{"compound": "AuCl3", "space_group": "P2_1/c", "method": "PET-MAD-S 1.6+D3(BJ) (machine-learned potential)", "unit cell volume [Å³]": 408.8, "number of atoms in the cell": 16}
{"compound": "CuAgCdSnSe4", "space_group": "C2", "method": "GGA-PBEsol", "unit cell volume (Z = 2) [Å³]": 409.6}
{"compound": "Mo2NiB2", "space_group": "Immm", "method": "r²SCAN", "unit cell volume (Z = 2) [Å³]": 102.1, "volume per atom [Å³]": 10.21}
{"compound": "AgCoCl3", "space_group": "Cmc21", "method": "r²SCAN+D3(BJ)", "remark": "not the ground state", "unit cell volume (20 atoms) [Å³]": 470.8}
{"compound": "CsNaTe", "space_group": "P4/nmm", "method": "rev-vdW-DF2", "unit cell volume [Å³]": 238.1, "number of atoms in the cell": 6}
{"compound": "PbGe4", "space_group": "I-4m2", "method": "GGA-PBEsol", "unit cell volume (20 atoms) [Å³]": 523.5, "volume per atom [Å³]": 26.17}
{"compound": "TiMnCoSi", "space_group": "F-43m", "method": "r²SCAN", "unit cell volume (Z = 4) [Å³]": 183.0}
{"compound": "Sc2PS", "space_group": "R-3m", "method": "r²SCAN+rVV10", "unit cell volume (hexagonal axes, Z = 3) [Å³]": 217.7}
{"compound": "RbO2H", "space_group": "Cmc2_1", "method": "r²SCAN+rVV10", "unit cell volume (16 atoms) [Å³]": 242.4, "volume per atom [Å³]": 15.15}
{"compound": "ZrTiSe3Te", "space_group": "P2_1/m", "method": "rev-vdW-DF2", "unit cell volume [Å³]": 292.8, "number of formula units Z": 2}
{"compound": "ordered Sn0.1Si2.9N4", "space_group": "Pm", "method": "r²SCAN", "unit cell volume [Å³]": 739.9, "number of atoms in the cell": 70}
{"compound": "ZrHf3C4", "space_group": "Cmmm", "method": "HSE", "unit cell volume [Å³]": 201.6, "number of formula units Z": 2}